Simulation summary

Q: What does r2SCAN+rVV10 with HSE06 band edges give for the point defect Be_{i} in CdBeTe2 (I-42d) (remark: further charges may be stable)?
A: The number of unpaired electrons per defect of charge +2 is 0.00, the number of unpaired electrons per defect of charge 0 is 0.00, the number of unpaired electrons per defect of charge -1 is 1 and the number of unpaired electrons per defect of charge -2 is 0.00.

Task: estimate the r2SCAN with HSE06 band edges result for the point defect Li_{i} in molybdenum trioxide (MoO3) (P63/m) (remark: further charges may be stable).
Answer: number of unpaired electrons per defect of charge +1 0.00 and number of unpaired electrons per defect of charge 0 1

Task: estimate the r2SCAN with HSE06 band edges result for the point defect Mg_{Sc} in ScWN3 (P21/m) (remark: further charges may be stable).
Answer: number of unpaired electrons per defect of charge 0 1 and number of unpaired electrons per defect of charge -1 0.00

Q: What does r2SCAN with HSE06 band edges give for the point defect B_{Sn} in Sr2Sn (Pnma)?
A: The number of unpaired electrons per defect of charge 0 is 1 and the number of unpaired electrons per defect of charge -1 is 0.00.

Task: estimate the r2SCAN with HSE06 band edges result for the point defect Cl_{O} in MgTi2O2(PO4)2 (P21/c) (Wyckoff 4e, x = 0.23, y = 0.16, z = 1.0) (remark: further charges may be stable).
Answer: number of unpaired electrons per defect of charge +1 0.00 and number of unpaired electrons per defect of charge 0 1

Task: estimate the r2SCAN with HSE06 band edges result for C on N's site in ScAl3N4 (Cm) (site 2a at 0.3 0 0.29).
Answer: number of unpaired electrons per defect of charge +3 0.00, number of unpaired electrons per defect of charge +1 0.00, number of unpaired electrons per defect of charge 0 1 and number of unpaired electrons per defect of charge -1 0.00

Q: What does r2SCAN with HSE06 band edges give for the point defect N_{O} in orthorhombic Y2TiO5 (Wyck. 4c, x/a = 0.27, y/b = 0.25, z/c = 0.38) (remark: further charges may be stable)?
A: The number of unpaired electrons per defect of charge +3 is 0.00, the number of unpaired electrons per defect of charge +2 is 1, the number of unpaired electrons per defect of charge 0 is 1 and the number of unpaired electrons per defect of charge -1 is 0.00.

Task: estimate the r2SCAN+rVV10 with HSE06 band edges result for the point defect Nb_{Mo} in WMoTe2Se2 (P-6m2).
Answer: number of unpaired electrons per defect of charge 0 1 and number of unpaired electrons per defect of charge -1 0.00

Q: What does r2SCAN+rVV10 with HSE06 band edges give for the point defect As_{Se} in antifluorite sodium selenide (Fm-3m)?
A: The number of unpaired electrons per defect of charge +1 is 2, the number of unpaired electrons per defect of charge 0 is 1 and the number of unpaired electrons per defect of charge -1 is 0.00.

Task: estimate the r2SCAN+rVV10 with HSE06 band edges result for the point defect Br_{Se} in YPSe3S (P-1) (2i site at (0.43, 0.26, 0.38)).
Answer: number of unpaired electrons per defect of charge +1 0.00, number of unpaired electrons per defect of charge 0 1 and number of unpaired electrons per defect of charge -1 0.00

Q: What does r2SCAN with HSE06 band edges give for the point defect Co_{Zn} in zinc selenite (ZnSeO3) (Pnma)?
A: The number of unpaired electrons per defect of charge +2 is 1, the number of unpaired electrons per defect of charge 0 is 3 and the number of unpaired electrons per defect of charge -1 is 2.

Q: What does r2SCAN+rVV10 with HSE06 band edges give for the point defect F_{S} in low-temperature germanium disulfide (Fdd2) (crystallographic site 16b, atomic coordinates (0.09, 0.27, 0.41))?
A: The number of unpaired electrons per defect of charge +1 is 0.00, the number of unpaired electrons per defect of charge 0 is 1 and the number of unpaired electrons per defect of charge -1 is 0.00.